DFT results

r²SCAN gives CuGeAs2 (I-42d) a unit cell volume (Z = 4) of 340.0 Å³.
r2SCAN+rVV10 predicts that monoclinic AgI2Br (P21/c) has a unit cell volume (Z = 4) of 535.2 Å³.
PET-OMAD-S (machine-learned potential) predicts that TaN (P-62m) has a unit cell volume (Z = 3) of 67.48 Å³.
r²SCAN gives rhombohedral Os-Ir-Pd compound Os2Ir3Pd2 (R-3m) a unit cell volume (hexagonal axes) of 300.9 Å³ and a number of formula units Z of 3.
WC predicts that tetragonal V-Ni compound VNi (P4/mmm) has a unit cell volume (Z = 1) of 23.10 Å³.
SevenNet-l3i5 (machine-learned potential) gives HgZnO2 (P3m1) a unit cell volume (12 atoms) of 182.2 Å³ and a volume per atom of 15.19 Å³.
LDA gives tetragonal Ca-Au-Al compound CaAuAl (P4/nmm) a unit cell volume of 126.2 Å³, a number of atoms in the cell of 6 and a volume per atom of 21.04 Å³.
rev-vdW-DF2 gives rhombohedral ordered Ba0.2Sr0.8 (R-3m) a unit cell volume (hexagonal axes, 15 atoms) of 841.0 Å³.
rigid-ion Morse (force field) gives tetragonal barium tin titanium oxide Ba3SnTi2O9 (P4/mmm) a unit cell volume (Z = 1) of 198.6 Å³.
revPBE predicts that monoclinic gallium tribromide (P21/c) (remark: it relaxed far from the starting structure) has a unit cell volume (16 atoms) of 1100 Å³.
GGA-PBEsol predicts that tetragonal magnesium orthosilicate (I-42d) has a unit cell volume (28 atoms) of 308.1 Å³.
r²SCAN predicts that Rh2Ga (P63/mmc) has a unit cell volume (Z = 2) of 83.04 Å³ and a volume per atom of 13.84 Å³.
r²SCAN gives monoclinic lanthanum gold silicide La3Au5Si2 (Pm) a unit cell volume (50 atoms) of 1157 Å³ and a volume per atom of 23.14 Å³.
r2SCAN+rVV10 gives monoclinic Hf5Sn2Te4S8 (C2/m) a unit cell volume (Z = 2) of 1019 Å³.
PET-MAD-S 1.6 (machine-learned potential) predicts that tetragonal iridium magnesium silicide Ir4Mg3Si (I4/mmm) has a unit cell volume (Z = 2) of 224.1 Å³.
PET-OMat-S (machine-learned potential) gives trigonal Cd3Zn3S4Te2 (P3m1) a unit cell volume (Z = 1) of 314.5 Å³.
PET-OMAD-S (machine-learned potential) gives orthorhombic tungsten hafnium tantalum carbide WHfTaC3 (Imm2) a unit cell volume of 132.6 Å³ and a number of atoms in the cell of 12.
r²SCAN predicts that tetragonal strontium platinum zinc silicide SrPtZn2Si (I4mm) has a unit cell volume (10 atoms) of 192.6 Å³.
r2SCAN+rVV10 gives Ni7SbAs2 (P63cm) a unit cell volume (40 atoms) of 500.0 Å³ and a volume per atom of 12.50 Å³.
MACE-MPA-0 (machine-learned potential) predicts that rhombohedral hafnium titanium sulfide HfTi3S8 (R-3m) has a unit cell volume (hexagonal axes) of 751.9 Å³ and a number of formula units Z of 3.
EAM (force field) gives tetragonal Ta-Co compound Ta5Co11 (P4mm) a unit cell volume of 202.8 Å³ and a number of atoms in the cell of 16.
r²SCAN gives cubic zirconium tantalum carbide ZrTaC2 (Fd-3m) a unit cell volume of 767.4 Å³ and a number of atoms in the cell of 64.
GGA-PBEsol gives rhombohedral Rb2Au6SiGe (R3m) a unit cell volume (hexagonal axes) of 698.0 Å³ and a number of atoms in the cell of 30.
r2SCAN+rVV10 gives trigonal strontium magnesium nitride SrMg2N2 (P-3m1) a unit cell volume of 71.00 Å³, a number of formula units Z of 1 and a volume per atom of 14.20 Å³.